Crystal  Space group  Case  Theory  Remark  Result
Ti0.238Hf0.762Te2  P-3m1  random alloy  r2SCAN+rVV10  -  alloy formation energy relative to the end members 8.1 meV/atom; Ω (regular solution model) 0.133 eV per shared site; crystal density 7.42 g/cm3; V/V_Vegard − 1 0.2 %
triclinic K4SnO4  #2  vacant potassium site (Va_{K}), lattice site 2i, frac. coords [0.26, 0.91, 0.33]  r2SCAN with HSE06 band edges  further charges may be stable  N_unpaired (q = 0) 1; N_unpaired (q = -1) 0.00